Calculated properties

| formula | space group | method | remark | result |
|---|---|---|---|---|
| TaNiGeSi | Pm, monoclinic | PET-OMat-S (machine-learned potential) | - | cell volume (Z = 2) 118.4 Å³ |
| Ba2Ga2O5 | C2/m, monoclinic | r2SCAN | - | unit-cell volume 270.1 Å³; number of atoms in the cell 18 |
| Ti2Si3C5 | R3m, rhombohedral | PET-MAD-S 1.6 (machine-learned potential) | - | volume of the unit cell (hexagonal axes) 342.9 Å³; number of atoms in the cell 30 |
| CrTaO4 | I41md, tetragonal | MS2 | - | unit-cell volume (24 atoms) 260.4 Å³; volume per atom 10.85 Å³ |
| Al3AsS3 | Pmm2, orthorhombic | r2SCAN | - | volume of the conventional unit cell 157.2 Å³; number of formula units Z 1 |
| LaHg2 | P6/mmm, hexagonal | PET-OMat-S (machine-learned potential) | - | unit cell volume (3 atoms) 81.21 Å³ |
| LiCaYF6 | P-3, trigonal | r2SCAN | - | conventional cell volume 205.0 Å³; number of formula units Z 2; volume per atom 11.39 Å³ |
| Li4PdHg2Cd | R-3m, rhombohedral | r2SCAN | - | volume of the unit cell (hexagonal axes, 24 atoms) 387.8 Å³; volume per atom 16.16 Å³ |
| Ba3PbMn4O12 | P-3m1, trigonal | PET-OMat-S (machine-learned potential) | not the ground state | volume of the conventional unit cell (20 atoms) 264.1 Å³; volume per atom 13.21 Å³ |
| Mo3TiC2Ge2 | P3m1, trigonal | r2SCAN | - | unit cell volume 106.0 Å³; number of formula units Z 1 |
| W3Re2B4C3 | R3m, rhombohedral | r2SCAN | - | cell volume V (hexagonal axes, Z = 6) 697.0 Å³; volume per atom 9.680 Å³ |
| Mg2Sn7Te10 | P-3m1, trigonal | r2SCAN | - | volume of the conventional unit cell 630.8 Å³; number of atoms in the cell 19; volume per atom 33.20 Å³ |